We ran r²SCAN on tetragonal Mo$_4$Cr$_5$ (space group I4/mmm) and found that its average Bader charge of Mo is -0.21 e and its average Bader charge of Cr is 0.17 e.
When monoclinic SrMg$_9$Ag$_3$ (space group C2/m) is calculated with r²SCAN, the average Bader charge of Sr is 1.26 e, the average Bader charge of Mg is 0.91 e and the average Bader charge of Ag is -3.16 e.
When Ba3HfF10 (space group Cmcm) is calculated with r²SCAN, the average Bader charge of Ba is 1.74 e, the average Bader charge of Hf is 2.92 e and the average Bader charge of F is -0.81 e.
When tetragonal Ba$_2$SrPd$_2$ (space group P4/mbm) is calculated with r²SCAN, the average Bader charge of Ba is 1.05 e, the average Bader charge of Sr is 0.77 e and the average Bader charge of Pd is -1.43 e.
We ran r²SCAN on monoclinic Hg$_2$Mo$_2$TeO$_9$ (space group P2$_1$/c) and found that its average Bader charge of Hg is 0.70 e, its average Bader charge of Mo is 2.78 e, its average Bader charge of Te is 2.44 e and its average Bader charge of O is -1.04 e.
When NaTa3N5 (space group Cmcm) is calculated with r²SCAN, the average Bader charge of Na is 0.85 e, the average Bader charge of Ta is 2.53 e and the average Bader charge of N is -1.69 e.
When tetragonal NbPd$_4$Al$_5$ (space group P4/mmm) is calculated with r²SCAN, the average Bader charge of Nb is 0.06 e, the average Bader charge of Pd is -1.87 e and the average Bader charge of Al is 1.48 e.
When Ca2Rh4ZnGe3 (space group P-4m2) is calculated with r²SCAN, the average Bader charge of Ca is 1.44 e, the average Bader charge of Rh is -0.82 e, the average Bader charge of Zn is 0.26 e and the average Bader charge of Ge is 0.05 e.
We ran r²SCAN on monoclinic LaAsO (space group P2$_1$/m) and found that its average Bader charge of La is 2.00 e, its average Bader charge of As is -0.64 e and its average Bader charge of O is -1.36 e.
We ran r²SCAN on triclinic WTc$_2$Se$_4$ (space group P1) and found that its average Bader charge of W is 1.11 e, its average Bader charge of Tc is 0.57 e and its average Bader charge of Se is -0.57 e.
We ran r²SCAN on rhombohedral YSc$_3$Al$_8$ (space group R3m) and found that its average Bader charge of Y is 1.37 e, its average Bader charge of Sc is 1.36 e and its average Bader charge of Al is -0.68 e.
When Ce3Rh4Si4 (space group Immm) is calculated with r²SCAN, the average Bader charge of Ce is 1.56 e, the average Bader charge of Rh is -1.13 e and the average Bader charge of Si is -0.04 e.
We ran r²SCAN+rVV10 on NaEu(C2O4)(SO3)·3H2O (space group P-1) and found that its average Bader charge of Na is 0.89 e, its average Bader charge of Eu is 2.20 e, its average Bader charge of H is 0.63 e, its average Bader charge of C is 1.75 e, its average Bader charge of S is 2.64 e and its average Bader charge of O is -1.30 e.
When Ti4RhIr (space group C2/m) is calculated with r²SCAN, the average Bader charge of Rh is -1.52 e and the average Bader charge of Ir is -1.90 e.
When triclinic C$_{18}$H$_{10}$Cl$_8$CuF$_4$N$_2$S$_2$ (space group P$\bar{1}$) is calculated with r²SCAN+rVV10, the average Bader charge of F is -0.68 e.
When orthorhombic Sr$_2$Ga$_3$Si (space group Fmmm) is calculated with r²SCAN, the average Bader charge of Sr is 1.37 e, the average Bader charge of Ga is -0.60 e and the average Bader charge of Si is -0.95 e.
We ran r²SCAN+rVV10 on Li2Nb4O11 (space group C2/m) and found that its average Bader charge of Li is 0.93 e, its average Bader charge of Nb is 2.79 e and its average Bader charge of O is -1.18 e.
When tetragonal Sr$_2$MgPt$_4$As$_3$ (space group P$\bar{4}$m2) is calculated with r²SCAN, the average Bader charge of Sr is 1.43 e, the average Bader charge of Mg is 1.56 e, the average Bader charge of Pt is -0.99 e and the average Bader charge of As is -0.15 e.
When monoclinic Sc$_4$Ti$_2$Sn$_3$C$_3$ (space group C2/c) is calculated with r²SCAN, the average Bader charge of Sc is 1.60 e, the average Bader charge of Ti is 1.55 e, the average Bader charge of Sn is -1.00 e and the average Bader charge of C is -2.17 e.
When monoclinic Ca$_5$Pd$_2$ (space group C2/c) is calculated with r²SCAN, the average Bader charge of Ca is 1.16 e and the average Bader charge of Pd is -2.90 e.
When RaReO4 (space group I41/a) is calculated with r²SCAN, the average Bader charge of Ra is 1.73 e, the average Bader charge of Re is 2.64 e and the average Bader charge of O is -1.09 e.
We ran r²SCAN+rVV10 on trigonal Cs$_3$RbZn$_2$Cl$_8$ (space group P$\bar{3}$m1) and found that its average Bader charge of Cs is 0.89 e, its average Bader charge of Rb is 0.84 e, its average Bader charge of Zn is 1.17 e and its average Bader charge of Cl is -0.73 e.
We ran r²SCAN on Hf2Ni3Sn2 (space group R3m) and found that its average Bader charge of Hf is 1.56 e, its average Bader charge of Ni is -0.85 e and its average Bader charge of Sn is -0.28 e.
We ran r²SCAN on tetragonal HfNbC$_2$ (space group P4/mmm) and found that its average Bader charge of Hf is 2.04 e, its average Bader charge of Nb is 1.86 e and its average Bader charge of C is -1.95 e.